formula; space group; method; refractive index at long wavelengths; electronic permittivity; refractive index at 589 nm; birefringence at long wavelengths; birefringence at 589 nm; onset of direct absorption at 1 per μm [eV]
CaSb₂S₄; C2; r2SCAN+rVV10 shifted to the HSE06 gap; 2.76; 7.64; 3.05; 0.269; 0.369; 2.67